Formula & Symmetry & System & Method & Remark & Result & experiment \\
\hline
RhAgTe4 & P2/m & (100) surface, 15.4 Å film & PBEsol+DMFT & - & linear specific heat coefficient γ 4.236 mJ/(mol K²) & - \\
C$_6$H$_{12}$N$_6$O$_{10}$Zn & P-1, #2 & - & r2SCAN+rVV10 & - & C$_v$(50 K) 88 J/(mol K); C$_v$(100 K) 189 J/(mol K); C$_v$(200 K) 312 J/(mol K); C$_v$(298 K) 406 J/(mol K); C$_v$(600 K) 595 J/(mol K); C$_v$(1000 K) 710 J/(mol K) & - \\
Ni2MnGa & I4/mmm & - & DFT-r2SCAN & - & mass density at 300 K 8.28 g/cm³; bulk modulus K$_0$ in the static approximation 164 GPa; bulk modulus at 0 K 161 GPa; bulk modulus at 300 K 157 GPa; heat capacity at constant pressure (T = 300 K) 95.6 J/(mol K); specific heat capacity at 300 K 0.395 J/(g K) & Ni2MnGa (L21, Fm-3m): density = 8.09 g/cm³ (powder, X-ray density from cell 5.835 A, X-ray diffraction); Ni2MnGa (L2_1, Fm-3m): bulk modulus = 146 GPa \\
Co$_3$Pt$_2$ & P-3m1, #164 & - & PBEsol+DMFT & - & linear specific heat coefficient γ 85.30 mJ/(mol K²) & - \\
TiHfGe & P4/nmm, #129 & - & PBEsol+DMFT & - & linear specific heat coefficient γ 5.859 mJ/(mol K²) & - \\
V$_2$MnRh$_3$ & Cmmm, #65 & - & DFT-r2SCAN & - & formation energy relative to the convex hull 13 meV atom⁻¹; E$_{coh}$ per atom 5.26 eV/atom; total density of states (TDOS) at E$_F$ 0.64 per eV per atom; bare electronic specific heat coefficient γ 9.06 mJ/(mol K²); density 9.46 g/cm³ & - \\
Sc4GeC2Sb & P-6m2 & - & DFT-r2SCAN & - & formation energy relative to the convex hull 18 meV atom⁻¹; E$_{coh}$ per atom 5.53 eV/atom; total density of states (TDOS) at E$_F$ 0.30 per eV per atom; bare electronic specific heat coefficient γ 5.68 mJ/(mol K²); density 4.77 g/cm³; formation energy with SOC -0.813 eV/atom & - \\
Zr$_2$CoPd & C2/m, #12 & - & DFT-r2SCAN & - & formation energy relative to the convex hull 4 meV atom⁻¹; E$_{coh}$ per atom 5.55 eV/atom; total density of states (TDOS) at E$_F$ 0.51 per eV per atom; bare electronic specific heat coefficient γ 4.84 mJ/(mol K²); density 8.21 g/cm³ & - \\
BaAu$_2$GaGe & P4/nmm, #129 & - & DFT-r2SCAN & - & formation energy relative to the convex hull 8 meV atom⁻¹; E$_{coh}$ per atom 3.70 eV/atom; total density of states (TDOS) at E$_F$ 0.45 per eV per atom; bare electronic specific heat coefficient γ 5.30 mJ/(mol K²); density 9.86 g/cm³; formation energy with SOC -0.598 eV/atom & - \\
La$_4$Rh$_4$Ge$_3$ & C2/c, #15 & - & DFT-r2SCAN & - & formation energy relative to the convex hull 0.0 meV atom⁻¹; E$_{coh}$ per atom 5.44 eV/atom; total density of states (TDOS) at E$_F$ 0.42 per eV per atom; bare electronic specific heat coefficient γ 10.9 mJ/(mol K²); density 8.35 g/cm³ & - \\
Sc$_2$Ru$_5$AlB$_2$ & P4/mbm, #127 & - & DFT-r2SCAN & - & formation energy relative to the convex hull 0.0 meV atom⁻¹; E$_{coh}$ per atom 6.19 eV/atom; total density of states (TDOS) at E$_F$ 0.78 per eV per atom; bare electronic specific heat coefficient γ 18.4 mJ/(mol K²); density 8.19 g/cm³ & - \\
NbWCo$_{10}$ & P312, #149 & at 3 GPa & PBEsol+DMFT & - & linear specific heat coefficient γ 85.15 mJ/(mol K²) & - \\
HfMnIr$_2$ & Fm-3m, #225 & - & DFT-r2SCAN & - & formation energy relative to the convex hull 29 meV atom⁻¹; E$_{coh}$ per atom 6.77 eV/atom; total density of states (TDOS) at E$_F$ 0.19 per eV per atom; bare electronic specific heat coefficient γ 1.80 mJ/(mol K²); density 16.17 g/cm³; formation energy with SOC -0.801 eV/atom & - \\
Nb4CP2 & P-62m & - & DFT-r2SCAN & - & formation energy relative to the convex hull 3 meV atom⁻¹; E$_{coh}$ per atom 6.65 eV/atom; total density of states (TDOS) at E$_F$ 0.51 per eV per atom; bare electronic specific heat coefficient γ 8.47 mJ/(mol K²); density 7.27 g/cm³ & - \\
Mn$_4$AuSiC$_2$ & P-6m2, #187 & - & DFT-r2SCAN & - & formation energy relative to the convex hull 158 meV atom⁻¹; E$_{coh}$ per atom 4.63 eV/atom; total density of states (TDOS) at E$_F$ 0.35 per eV per atom; bare electronic specific heat coefficient γ 6.64 mJ/(mol K²); density 8.57 g/cm³; formation energy with SOC -0.108 eV/atom & - \\
MgAg$_8$Ga$_2$ & C2/m, #12 & - & DFT-r2SCAN & - & formation energy relative to the convex hull 12 meV atom⁻¹; E$_{coh}$ per atom 2.80 eV/atom; total density of states (TDOS) at E$_F$ 0.24 per eV per atom; bare electronic specific heat coefficient γ 6.4 mJ/(mol K²); density 9.08 g/cm³ & - \\
Co–Fe–P glass (78 at.% Co, 6 at.% Fe and 16 at.% P) & - & - & DFT-r2SCAN & a learned potential made the glass & vibrational entropy at 300 K 3.39 k_B per atom; phonon zero-point energy 39.9 meV atom⁻¹ & - \\
BaBe2N2 & I4/mcm & - & DFT-r2SCAN & - & wavenumber of the lowest-lying optical phonon at the Brillouin zone centre (negative if imaginary) 88.88 cm-1; directionally averaged linear coefficient of thermal expansion (CTE) at 300 K 8.634 10⁻⁶/K; linear thermal expansion coefficient parallel to the c axis at 300 K 26.68 10⁻⁶/K; Grüneisen constant γ at 300 K 1.272; isobaric heat capacity at 300 K 81.00 J/(mol K); S_298.15 85.00 J/(mol K) & - \\
Ba2RhPt & R3m & - & r2SCAN+rVV10 & - & formation energy relative to the convex hull 22 meV atom⁻¹; E$_{coh}$ per atom 4.61 eV/atom; total density of states (TDOS) at E$_F$ 0.30 per eV per atom; bare electronic specific heat coefficient γ 2.80 mJ/(mol K²); density 6.55 g/cm³; formation energy with SOC -0.491 eV/atom & - \\
Ni3B & Pnma & - & a learned potential, quasi-harmonic to first order, at constant pressure, without any electrons' part, on a structure that the potential relaxed and DFT didn't & - & MLIP-predicted specific heat at constant pressure at 300 K 85.2 J/(mol K) & heat capacity = 89.6 J/(mol K) (298 K) \\
Y$_3$ScRu$_8$ & R3m, #160 & - & DFT-r2SCAN & - & formation energy relative to the convex hull 37 meV atom⁻¹; E$_{coh}$ per atom 5.86 eV/atom; total density of states (TDOS) at E$_F$ 0.86 per eV per atom; bare electronic specific heat coefficient γ 24.4 mJ/(mol K²); density 8.96 g/cm³ & - \\
La$_2$ZnSb & Amm2, #38 & - & r2SCAN+rVV10 & - & formation energy relative to the convex hull 80 meV atom⁻¹; E$_{coh}$ per atom 4.09 eV/atom; total density of states (TDOS) at E$_F$ 0.75 per eV per atom; bare electronic specific heat coefficient γ 7.04 mJ/(mol K²); density 6.55 g/cm³; formation energy with SOC -0.860 eV/atom & - \\
Ba$_2$Zn$_2$Sb$_2$O & P6$_3$/mmc, #194 & - & r2SCAN+rVV10 & - & C$_v$(50 K) 70.7 J/(mol K); C$_v$(100 K) 123.9 J/(mol K); C$_v$(200 K) 156.1 J/(mol K); C$_v$(298 K) 165.2 J/(mol K); C$_v$(600 K) 172.2 J/(mol K); C$_v$(1000 K) 173.6 J/(mol K) & - \\
Ba$_9$In$_4$N & I4/m, #87 & - & DFT-r2SCAN & - & formation energy relative to the convex hull 18 meV atom⁻¹; E$_{coh}$ per atom 2.82 eV/atom; total density of states (TDOS) at E$_F$ 0.77 per eV per atom; bare electronic specific heat coefficient γ 25.5 mJ/(mol K²); density 4.79 g/cm³ & - \\
NiCu & Pmma, #51 & - & PBEsol+DMFT & - & linear specific heat coefficient γ 8.734 mJ/(mol K²) & - \\
MoMnRuAl & F-43m, #216 & - & DFT-r2SCAN & - & formation energy relative to the convex hull 165 meV atom⁻¹; E$_{coh}$ per atom 4.92 eV/atom; total density of states (TDOS) at E$_F$ 0.56 per eV per atom; bare electronic specific heat coefficient γ 5.28 mJ/(mol K²); density 8.21 g/cm³ & - \\
Rb$_3$TlCe$_3$S$_8$ & R-3m, #166 & - & r2SCAN+rVV10 & - & formation energy relative to the convex hull 65 meV atom⁻¹; E$_{coh}$ per atom 4.54 eV/atom; total density of states (TDOS) at E$_F$ 1.07 per eV per atom; bare electronic specific heat coefficient γ 37.8 mJ/(mol K²); density 4.19 g/cm³; formation energy with SOC -1.706 eV/atom & - \\
Ba$_4$Pd$_3$Si & Pmm2, #25 & - & DFT-r2SCAN & - & formation energy relative to the convex hull 71 meV atom⁻¹; E$_{coh}$ per atom 3.69 eV/atom; total density of states (TDOS) at E$_F$ 0.50 per eV per atom; bare electronic specific heat coefficient γ 9.52 mJ/(mol K²); density 5.87 g/cm³ & - \\
CaMg$_2$Sb$_2$ & P-3m1, #164 & at 8 GPa & PET-OMAD-S (machine-learned potential) & - & wavenumber of the lowest-lying optical phonon at the Brillouin zone centre (negative if imaginary) 94.11 cm-1; directionally averaged linear coefficient of thermal expansion (CTE) at 300 K 9.529 10⁻⁶/K; α$_{⊥c}$(300 K) 4.121 10⁻⁶/K; linear thermal expansion coefficient parallel to the c axis at 300 K 20.34 10⁻⁶/K; Grüneisen constant γ at 300 K 1.290; isobaric heat capacity at 300 K 116.60 J/(mol K) & - \\
Ca$_2$Cu$_4$Zn$_3$Al & P-4m2, #115 & - & DFT-r2SCAN & - & formation energy relative to the convex hull 70 meV atom⁻¹; E$_{coh}$ per atom 2.96 eV/atom; total density of states (TDOS) at E$_F$ 0.50 per eV per atom; bare electronic specific heat coefficient γ 11.8 mJ/(mol K²); density 5.34 g/cm³ & - \\
HfTiSi$_2$O$_8$ & I-4m2, #119 & - & DFT-r2SCAN & - & lattice vibrational entropy at 50 K 5 J/(mol K); lattice vibrational entropy at 100 K 31 J/(mol K); lattice vibrational entropy at 200 K 104 J/(mol K); lattice vibrational entropy at 298 K 174 J/(mol K); lattice vibrational entropy at 600 K 337 J/(mol K); lattice vibrational entropy at 1000 K 478 J/(mol K) & - \\
Ta$_2$W$_3$Mo$_2$ & C2/m, #12 & - & DFT-r2SCAN & - & formation energy relative to the convex hull 33 meV atom⁻¹; E$_{coh}$ per atom 7.40 eV/atom; total density of states (TDOS) at E$_F$ 0.44 per eV per atom; bare electronic specific heat coefficient γ 7.21 mJ/(mol K²); density 16.07 g/cm³; formation energy with SOC -0.107 eV/atom & - \\